According to r2SCAN meta-GGA, Zr3Fe2Si3 in Cmcm (remark: without LO-TO splitting) has an ω_max(Γ) of 408 cm^-1.
At the r²SCAN+rVV10 level, SrAl4Te7 in Pmn21 shows an average atomic basin volume of strontium from Bader analysis of 25.4 Å³, an average atomic basin volume of aluminum from Bader analysis of 8.4 Å³ and an average atomic basin volume of tellurium from Bader analysis of 49.7 Å³.